Task: estimate the r2SCAN+SOC result for Bi_Si (site 4 of 5) in Si₅C₇ (Pmm2) (substitution level 1/20).
Answer: average DOS within approximately ±0.4 eV of the Fermi level 0.137 states/eV per atom

Task: estimate the HSE12 result for GaAl₂Zn₃Rh₆ (Cmmm).
Answer: average DOS within approximately ±0.4 eV of the Fermi level 0.208 states/eV per atom

Q: What does hybrid DFT (HSE06) give for In₄TeS (Cm) (1/1 SL)?
A: The average DOS within approximately ±0.4 eV of the Fermi level is 0.224 states/eV per atom.

Task: estimate the DFT (r2SCAN) result for Au substituting for Pd (next to 8 Pd, 1 Ru and 5 Ti) in Ti3RuPd4 (P4/mmm) (1 in 16).
Answer: average DOS within approximately ±0.4 eV of the Fermi level 0.500 states/eV per atom